Calculated properties

crystal; symmetry; functional; result
orthorhombic aluminium tungstate; -; revTPSS; cell volume (68 atoms) 1076 Å³
gallium(II) chloride; No. 8; r²SCAN+rVV10; "cell volume 329.8 Å³; number of atoms in the cell 12"
Mn2Se4Sn; No. 65; DFT-HSE06; "cell volume (14 atoms) 328.3 Å³; volume per atom 23.45 Å³"
CoIrLaTi2; No. 63; PET-OMat-S (machine-learned potential); "cell volume (Z = 4) 380.8 Å³; volume per atom 19.04 Å³"
C3Ge2Si; No. 44; DFT-r2SCAN; "cell volume 141.4 Å³; number of atoms in the cell 12"
alpha-terbium metal; -; LAK; cell volume (2 atoms) 69.86 Å³
Zr2CuSb3; P-4m2; DFT-r2SCAN; "cell volume (Z = 1) 133.1 Å³; volume per atom 22.18 Å³"
RuAu3Al4; P4/mmm; DFT (LDA); cell volume (8 atoms) 117.8 Å³